formula	space group	case	method	remark	result
tin diselenide (SnSe2)	R-3m, No. 166	-	PBEsol, with HSE06's band energies	-	electron momentum scattering time 26 fs; electron mobility μ_e along the most favorable axis, from full electron–phonon matrix elements 150 cm²/Vs; magnitude of the Seebeck coefficient at an electron concentration of 10¹⁸ cm⁻³ in that model 420 μV/K; HSE06 electron DOS effective mass 0.74 m₀; μ_n (basal plane) 150 cm²/Vs; product of the electron mobility and the 3/2 power of the relative DOS effective mass 87 cm²/Vs
In2CS	P-4m2, No. 115	-	PET-OMat-S (machine-learned potential)	-	polycrystalline shear modulus in the Voigt-Reuss-Hill approximation 39.35 GPa; VRH Young's modulus 100.2 GPa; c11 145.7 GPa; c12 21.40 GPa; c13 51.59 GPa; c33 120.1 GPa
Ca2Zr3O8	C2/m, No. 12	temp. 300 K	r²SCAN	-	phonon thermal conductivity (κ_ph) 6.3 W m-1 K-1; isotopically pure κ_ph 6.3 W m-1 K-1; κ_lat (grain size 100 nm) 4.1 W m-1 K-1; phonon thermal diffusivity D_ph 2.8 mm²/s; constant-volume volumetric heat capacity ρc_v 2.27 MJ/(m³ K); heat-capacity-weighted mean anharmonic linewidth relative to frequency (%) 2.1
KTlGeSeS2	P-1, No. 2	-	r2SCAN+rVV10	-	energy spacing of the two uppermost valence bands 0.32 eV
La(SeO3)Cl	Pnma, No. 62	-	r²SCAN	-	CBM effective mass 5.60 m₀
Sr2FeTaO6	P21/c	(001) surface	r²SCAN	-	surface energy σ 1.26 J/m²
TiCuSi2	I4/mmm, No. 139	-	r²SCAN	-	Re(ε) at 633 nm 0.73; imaginary relative permittivity (2nk) at 633 nm 25
Y2As4O9	P-1	(010) surface, ending in O over Y, from the bulk band edges	r²SCAN	-	surface ionization energy 6.01 eV
ZnInGaS4	I-4	at 600 K	r²SCAN	-	single-grain lattice thermal conductivity κ_l (a axis, 100 nm grain) 2.4 W m-1 K-1; κ_L ∥ b (within one 100 nm grain) 2.4 W m-1 K-1; lattice thermal conductivity κ_L of an individual 100 nm crystallite along the c axis 3.2 W m-1 K-1
Cd2Zn3Se3Te2	R3m, No. 160	(11-20) plane strained biaxially by +0.5%	r²SCAN	without LO-TO splitting	top zone-centre optical mode 228 cm⁻¹
SrPbHgCl6	P-31c	-	r2SCAN+rVV10	-	E above hull 77 meV atom⁻¹; cohesive energy per atom 3.19 eV/atom; ρ 4.42 g/cm^3; ΔH_f (incl. SOC) -1.630 eV/atom
Ba3CuAu	C2/m, No. 12	-	r2SCAN+rVV10	-	cell volume per atom 39.9 Å³ per atom